At the r²SCAN+U level, BaNpTiO6 (barium neptunium titanium oxide) in P-31c shows a field gradient Vzz (Ba) of -8.32 ×10²¹ V/m², a field gradient's asymmetry (Ba) of 0.00, a quadrupole coupling size (Ba) of 47.5 MHz, a highest NQR line (Ba) of 23.7 MHz, a field gradient Vzz (Ti) of -0.031 ×10²¹ V/m² and a field gradient's asymmetry (Ti) of 0.00.
At the MACE-MPA-0+D3(BJ) (machine-learned potential) level, Hf2ZrS3Se3 in P3m1 shows a bulk modulus of 33 GPa.
At the r²SCAN+U+rVV10 level, KCuBr2F in P21/m shows a volume of 22.8 Å³/atom.
At the MACE-MPA-0 (machine-learned potential) level, MgSnP2O8 in C2/m shows a bulk modulus of 73 GPa.
According to r²SCAN + spin-orbit coupling, holes in yttrium indium oxide (YInO3) in R-3c has a Seebeck coefficient at 300 K (doping 1e+18 per cm³) of 722 μV/K, a Seebeck coefficient at 300 K (doping 1e+19 per cm³) of 524 μV/K, a Seebeck coefficient at 300 K (doping 1e+20 per cm³) of 328 μV/K and a Seebeck coefficient at 300 K (doping 1e+21 per cm³) of 143 μV/K.
At the r2SCAN meta-GGA level, molybdenum triselenide (MoSe3) in Imma shows a volume of 22.9 Å³/atom.
At the r2SCAN meta-GGA level, MgPdPtZn intermetallic in I-4m2 shows a mean Bader basin volume (Mg) of 5.0 Å³, a mean Bader basin volume (Pd) of 18.9 Å³, a mean Bader basin volume (Pt) of 23.0 Å³ and a mean Bader basin volume (Zn) of 11.8 Å³.
At the DFT-LDA level, Ba2NCl in R-3m (remark: doubtful) shows a static dielectric constant of 41.0.
At the DFT-LDA level, HfVSe2Te2 in P-3m1 shows a net magnetic moment of 0.20 μB/atom.
According to DFT (PBEsol), Ag2CuPO4 in P1 has a mean electron effective mass of 1.06 m_e.
At the r2SCAN meta-GGA level, MoPd2Au intermetallic in R-3m shows a states at the Fermi level of 1.00 per eV per atom.
At the r2SCAN meta-GGA level, SrHg4O5 (strontium mercury oxide) in I4/m shows a formation energy of -0.83 eV/atom.
At the r2SCAN meta-GGA level, InAl5 in C2/m shows a states at the Fermi level per eV per atom of its element (In 5s) of 0.10, a states at the Fermi level per eV per atom of its element (In 5p) of 0.24 and a states at the Fermi level per eV per atom of its element (Al 3p) of 0.24.
At the r2SCAN meta-GGA level, CaSn3 intermetallic in R-3m shows a formation energy of -0.34 eV/atom. Experiment gives CaSn3 (Pm-3m) a formation enthalpy of -43 kcal/mol (298 K).
According to r²SCAN shifted to the HSE06 gap + spin-orbit coupling, CsPaGeO5 in C2/c has a refractive index at 589 nm (at 13° from a) of 1.82, a refractive index at 589 nm (along b) of 1.86 and a refractive index at 589 nm (at 13° from c) of 1.87.
At the r2SCAN meta-GGA level, V10Ge6B in P-31m shows a volume of 13.2 Å³/atom.
According to r²SCAN + spin-orbit coupling, Y3Co2Ni intermetallic in P4/mmm has a spin magnetisation of 0.12 T.
At the r²SCAN+U shifted to the HSE06 gap level, YCrSeO6 in P-31c shows a refractive index at 589 nm (across c) of 2.06 and a refractive index at 589 nm (along c) of 1.95.
At the HSE06 hybrid DFT level, Na3PuSb2Se6 in C2/m shows a theoretical least direct gap of 2.13 eV.
According to r2SCAN meta-GGA, Sc6SeS5 in C2/m has a volume of 18.1 Å³/atom.
According to r2SCAN meta-GGA, La2Pt6Sn intermetallic in C2/m has an elastic constant (C44) of 31.3 GPa, an elastic constant (C55) of 40.4 GPa, an elastic constant (C66) of 57.3 GPa, an elastic constant (C15) of 6.4 GPa, an elastic constant (C25) of -10.2 GPa and an elastic constant (C35) of 6.1 GPa.
At the r2SCAN meta-GGA level, Ti2RuPd intermetallic in P4/mmm shows a mean Bader basin volume (Ti) of 9.7 Å³, a mean Bader basin volume (Ru) of 20.9 Å³ and a mean Bader basin volume (Pd) of 19.6 Å³.
According to r²SCAN with HSE06 band edges, ZrRh3 on 6H-SiC(0001) (remark: this method failed its lab check) has an electron barrier of 1.13 eV and a hole barrier of 1.78 eV.
At the HSE06 hybrid DFT level, CdMgSSe in R3m shows a volume of 25.8 Å³/atom.